Calculated properties

formula	space group	theory	remark	result
MgHgZnS3	Cm	PET-OMAD-S (machine-learned potential)	-	volume of the conventional unit cell 265.9 Å³; number of atoms in the cell 12
rock-salt CaS	Fm-3m	r2SCAN	-	volume of the conventional unit cell 185.3 Å³; number of formula units Z 4
CaPtGa2O5	P2/m	r2SCAN	-	volume of the conventional unit cell (72 atoms) 833.0 Å³
Pb7ZnTe8	Pmmm	r2SCAN	-	volume of the conventional unit cell 536.2 Å³; number of atoms in the cell 16
TiMoCoAl5	P4/mmm, tetragonal	LDA	-	volume of the conventional unit cell 112.1 Å³; number of atoms in the cell 8; volume per atom 14.01 Å³
Tl2Ag2TeS	P21/m, monoclinic	r²SCAN+rVV10	-	volume of the conventional unit cell 306.5 Å³; number of formula units Z 2
TiNb2Al9	C2/m, monoclinic	PET-OMat-S (machine-learned potential)	-	volume of the conventional unit cell 383.5 Å³; number of atoms in the cell 24
Ga5SbAs4	I-4, tetragonal	r2SCAN	-	volume of the conventional unit cell 477.4 Å³; number of formula units Z 2
LaPd2Ga3	P6/mmm, hexagonal	r2SCAN	-	volume of the conventional unit cell 110.0 Å³; number of formula units Z 1; volume per atom 18.33 Å³
hafnium ditelluride	C2/m, monoclinic	PBE+D3(BJ)	-	volume of the conventional unit cell 171.6 Å³; number of atoms in the cell 6
wurtzite aluminum arsenide	-	r2SCAN	-	volume of the conventional unit cell (4 atoms) 91.56 Å³
ErAuSn	P63mc, hexagonal	PBEsol	-	volume of the conventional unit cell 137.2 Å³; number of formula units Z 2; volume per atom 22.87 Å³
ScPtGe2As5	P3m1, trigonal	r²SCAN+rVV10	-	volume of the conventional unit cell 200.2 Å³; number of atoms in the cell 9
CsPbClF2	P4/mbm, tetragonal	r²SCAN+rVV10	-	volume of the conventional unit cell (10 atoms) 261.2 Å³
Sn4GeSe6	Cc, monoclinic	r²SCAN+rVV10	-	volume of the conventional unit cell 1344 Å³; number of formula units Z 4
Sr2PbSnO6	Fm-3m	PBE	-	volume of the conventional unit cell (Z = 4) 592.4 Å³
Ag3BrI2	Imm2, orthorhombic	LDA	-	volume of the conventional unit cell (Z = 2) 372.7 Å³; volume per atom 31.05 Å³
InY2AlN4	P-4m2, tetragonal	PET-OMat-S (machine-learned potential)	-	volume of the conventional unit cell 121.9 Å³; number of formula units Z 1; volume per atom 15.23 Å³
Ga6Al2SbAs7	P3m1	PBEsol	-	volume of the conventional unit cell 376.0 Å³; number of formula units Z 1; volume per atom 23.50 Å³
CsK6Lu7Hf5O24	C2/m	r2SCAN	-	volume of the conventional unit cell (86 atoms) 1494 Å³
BaIrIn2	Cmcm, orthorhombic	PBEsol	-	volume of the conventional unit cell (Z = 4) 400.3 Å³; volume per atom 25.02 Å³
C14H12ClIN2O3	P-1, triclinic	r²SCAN+rVV10	-	volume of the conventional unit cell (66 atoms) 712.8 Å³; volume per atom 10.80 Å³
WTeBr9	P21/m, monoclinic	r²SCAN+U+rVV10	-	volume of the conventional unit cell (Z = 2) 710.6 Å³; volume per atom 32.30 Å³
InBNSb	P3m1, trigonal	PBEsol	-	volume of the conventional unit cell (Z = 1) 68.61 Å³; volume per atom 17.15 Å³
MoCrP	Pnma, orthorhombic	r2SCAN	-	volume of the conventional unit cell 155.5 Å³; number of atoms in the cell 12
cesium bromodiiodide	Pnma, orthorhombic	PET-MAD-S 1.6 (machine-learned potential)	-	volume of the conventional unit cell 717.2 Å³; number of atoms in the cell 16; volume per atom 44.82 Å³
Mn2FeNbO6	R3, rhombohedral	r²SCAN+U	-	volume of the conventional unit cell (hexagonal axes, Z = 3) 335.1 Å³; volume per atom 11.17 Å³
SiSn	P-6m2, hexagonal	r2SCAN	-	volume of the conventional unit cell 108.4 Å³; number of formula units Z 2
V2Al	Fmmm, orthorhombic	N12	-	volume of the conventional unit cell 160.6 Å³; number of formula units Z 4
Cu2GaGe3	P-4m2, tetragonal	PBEsol	-	volume of the conventional unit cell 98.37 Å³; number of atoms in the cell 6
LaCoRuB2	I-4m2, tetragonal	r2SCAN	-	volume of the conventional unit cell (Z = 2) 145.9 Å³; volume per atom 14.59 Å³
NaAgBe2Sb2	C2/m, monoclinic	r2SCAN	doubtful: this method may have relaxed the cell to another structure than the given one	volume of the conventional unit cell 253.8 Å³; number of atoms in the cell 12; volume per atom 21.15 Å³